Computed values

perovskite potassium magnesium trifluoride was studied in PET-OMat-S (machine-learned potential), where its unit cell volume (Z = 1) equals 66.57 Å³.

Within PET-OMAD-S+D3(BJ) (machine-learned potential), GeO6Si2 [C222, orthorhombic] is found to have a unit cell volume (Z = 2) of 261.3 Å³ and a volume per atom of 14.52 Å³.

Within LDA, IrSbZr [F-43m, cubic] is found to have a unit cell volume (Z = 4) of 242.5 Å³.

Within HSEsol, GaLaTe2 [Cmcm, orthorhombic] is found to have a unit cell volume of 513.6 Å³, a number of formula units Z of 4 and a volume per atom of 32.10 Å³.

Ti4CrFeC4H2 [P4mm, tetragonal] was studied in r2SCAN, where its unit cell volume equals 114.7 Å³, its number of atoms in the cell equals 12 and its volume per atom equals 9.560 Å³.

Al3AsGaSb3 [P3m1, trigonal] was studied in revM06, where its unit cell volume equals 217.9 Å³, its number of atoms in the cell equals 8 and its volume per atom equals 27.24 Å³.

Within MEAM (force field), Cu6Pt [R-3, rhombohedral] is found to have a unit cell volume (hexagonal axes, 21 atoms) of 258.6 Å³ and a volume per atom of 12.31 Å³.

TiBr4 [Pa-3] was studied in LDA, where its unit cell volume (Z = 8) equals 1229 Å³ and its volume per atom equals 30.73 Å³.

Within r2SCAN, C3Nb2TaTi [R3m, rhombohedral] is found to have a unit cell volume (hexagonal axes, Z = 3) of 254.8 Å³ and a volume per atom of 12.13 Å³.

Within rev-vdW-DF2, Bi2O3Sb2 [R-3m, rhombohedral] is found to have a unit cell volume (hexagonal axes) of 434.0 Å³ and a number of atoms in the cell of 21.

Within PBE0, cubic Laves phase PrPt2 is found to have a unit cell volume (Z = 8) of 469.4 Å³.

Within r2SCANh, lithium aluminum disulfide (LiAlS2) [Pna2_1, orthorhombic] is found to have a unit cell volume (16 atoms) of 317.4 Å³.

FeRu3Sc4 [I4/mmm, tetragonal] was studied in PBEsol, where its unit cell volume (16 atoms) equals 251.5 Å³.

Within r2SCAN, Ga5IrTi3 [P-62m, hexagonal] is found to have a unit cell volume (Z = 1) of 141.1 Å³.

Within MACE-MPA-0 (machine-learned potential), HfNTa [P4/nmm, tetragonal] is found to have a unit cell volume (Z = 2) of 87.24 Å³ and a volume per atom of 14.54 Å³.

Within r2SCAN, AgKO4S [P31c, trigonal] is found to have a unit cell volume (Z = 2) of 226.4 Å³ and a volume per atom of 16.17 Å³.